Computed values

PBEsol run on CdHgS2 [Pna2_1] finished: volume of the unit cell = 400.4 Å³, number of formula units Z = 4
MS-B86bl run on LiTiPtGa [F-43m] finished: unit cell volume = 227.7 Å³, number of formula units Z = 4, volume per atom = 14.23 Å³
rev-vdW-DF2 run on ZrOTe [Cmc21] finished: cell volume V (12 atoms) = 236.0 Å³
r²SCAN run on TaNi12In3 [P4/mmm] finished: unit cell volume = 199.2 Å³, number of formula units Z = 1
PET-MAD-S 1.6 (machine-learned potential) run on CaSnF6 [Fm-3m] finished: unit-cell volume (32 atoms) = 599.9 Å³
r²SCAN run on Pb2MgO5 [Cmcm] finished: volume of the conventional unit cell = 465.9 Å³, number of formula units Z = 4, volume per atom = 14.56 Å³
LDA run on TiRuAl2 [F-43m] finished: unit cell volume = 221.2 Å³, number of atoms in the cell = 16
r²SCAN run on V2Mo3Zn8Al7 [I4/mmm] finished: unit cell volume = 570.8 Å³, number of atoms in the cell = 40
HSE06 run on Sr3PbSe4 [Pmmm] finished: cell volume (Z = 1) = 244.2 Å³
r²SCAN run on CsCl-type VRu finished: unit cell volume (Z = 1) = 26.70 Å³
r²SCAN run on SrTi2F10 [C2/c] finished: conventional cell volume (52 atoms) = 667.7 Å³
PBE run on scheelite-type NaIO4 [I41/a] finished: volume of the conventional unit cell = 363.1 Å³, number of formula units Z = 4
revTPSS run on cubic sodium metatantalate [Pm-3m] finished: unit cell volume = 62.53 Å³, number of formula units Z = 1
PBEsol run on Zr4CN3 [Cmmm] finished: volume of the conventional unit cell = 192.5 Å³, number of formula units Z = 2, volume per atom = 12.03 Å³
r2SCAN+rVV10 run on Cs2Pt3Se4 [Fmmm] finished: unit cell volume = 1026 Å³, number of atoms in the cell = 36
vdW-DF-cx run on β-SnS [Cmcm] finished: cell volume (Z = 4) = 186.6 Å³, volume per atom = 23.32 Å³
PBEsol run on MgSc6S8 [Fm-3m] finished: volume of the conventional unit cell = 1082 Å³, number of formula units Z = 4, volume per atom = 18.04 Å³
PET-MAD-S 1.6+D3(BJ) (machine-learned potential) run on In4AsPBi2 [I-4] finished: volume of the unit cell = 505.3 Å³, number of atoms in the cell = 16
vdW-DF-cx run on Rb3NbO8 [I-42m] finished: unit-cell volume (Z = 2) = 399.5 Å³
PBE0 run on Mg2SiO4 [Cmc21] finished: unit cell volume = 242.0 Å³, number of formula units Z = 4
r²SCAN run on NbCuB [Cmcm] finished: volume of the conventional unit cell = 138.7 Å³, number of atoms in the cell = 12
r2SCAN+rVV10 run on Bi5ScO9 [Cm] finished: cell volume (30 atoms) = 477.0 Å³
MACE-MPA-0 (machine-learned potential) run on CoMg3ZnO5 [Imm2] finished: volume of the unit cell (20 atoms) = 197.9 Å³, volume per atom = 9.896 Å³
AM05 run on NbW2Mo [P2/m] finished: unit cell volume = 63.43 Å³, number of atoms in the cell = 4